Computed values

With DFT (r2SCAN), we obtain for rhombohedral ordered AlAs0.2Sb0.8 [R3m, #160] a softest optical mode frequency at q = 0 (negative if unstable) of 40.88 cm^-1.
Calculations on cubic NNi8 [Fm-3m, #225] (spins ferromagnetic) with hybrid DFT (HSE06) yield a magnetization M of 0.58 μB/atom.